First-principles data

Crystal & Space group & Method & Result \\
\hline
LiYUS4 & Imma & r2SCAN+rVV10 & unit cell volume (28 atoms) 700.6 Å³ \\
perovskite KZnF3 & Pm-3m & SevenNet-0 (machine-learned potential) & volume of the conventional unit cell 70.22 Å³; number of formula units Z 1 \\
AgSnAs & R-3m & r2SCAN+rVV10 & unit cell volume (hexagonal axes, Z = 6) 413.4 Å³ \\
LuYI3Cl3 & No. 5 & r2SCAN+rVV10 & unit cell volume (32 atoms) 1529 Å³; volume per atom 47.78 Å³ \\
spinel Sn3N4 & - & DFT-PBE & conventional cell volume (56 atoms) 790.3 Å³ \\
NbRu2CoAl2 intermetallic & No. 51 & DFT-HSE06 & unit cell volume 163.7 Å³; number of formula units Z 2 \\
Pa2GeO6 & P-1 & r2SCAN+rVV10 & conventional cell volume 249.7 Å³; number of formula units Z 2; volume per atom 13.87 Å³ \\
Al2AsPO8 & No. 16 & PBE+D3(BJ) & unit cell volume (12 atoms) 175.6 Å³ \\
LaZrNi2Ge2 & P-3m1 & DFT-PBEsol & cell volume 107.3 Å³; number of atoms in the cell 6; volume per atom 17.89 Å³ \\
tetragonal TlInSe2 & - & RPBE & volume of the conventional unit cell 519.4 Å³; number of formula units Z 4; volume per atom 32.46 Å³ \\
Ta4Fe3 & P6/mmm & DFT-r2SCAN & cell volume V (7 atoms) 104.9 Å³ \\
Ba2Ag2SeS2 & No. 12 & r2SCAN+rVV10 & unit cell volume 391.9 Å³; number of formula units Z 2 \\
Y2TaPdS6 (yttrium tantalum palladium sulfide) & No. 62 & r2SCAN+rVV10 & volume of the unit cell 1691 Å³; number of atoms in the cell 80 \\
HfCo2P2 (hafnium cobalt phosphide) & No. 164 & rMS-RPBEl & unit cell volume (Z = 1) 68.29 Å³ \\
ScAlN2 (scandium aluminum nitride) & No. 123 & r2SCAN+rVV10 & unit cell volume 40.04 Å³; number of atoms in the cell 4 \\
ScPtGa intermetallic & No. 62 & DFT-r2SCAN & unit cell volume 207.1 Å³; number of atoms in the cell 12 \\